Within HSE06, rock-salt sodium fluoride is found to have a total magnetic moment per formula unit of 0.00 μB.
Zr2Mo2C3 in C2/m was studied in r2SCAN, where its total spin moment per formula unit equals 0.00 μB.